DFT results

Crystal, Space group, Case, Functional, Result
B2 RhMn, -, "neutral Rh vacancy, Rh-rich", DFT (r2SCAN), unrelaxed defect formation energy 1.60 eV; total magnetic moment change ΔM 0.4 μB
MgInAlSe4, I-4, "neutral In vacancy, In-rich", r2SCAN+rVV10, unrelaxed defect formation energy 5.24 eV
B2 ScRh, Pm-3m, "neutral Sc vacancy, Sc-rich", DFT (r2SCAN), unrelaxed defect formation energy 3.76 eV; total magnetic moment change ΔM 0.0 μB
FeAl6, Cmcm, "neutral Al vacancy, site 8f at 0 0.35 0.1, Al-rich", DFT (r2SCAN), unrelaxed defect formation energy 0.89 eV; total magnetic moment change ΔM 0.0 μB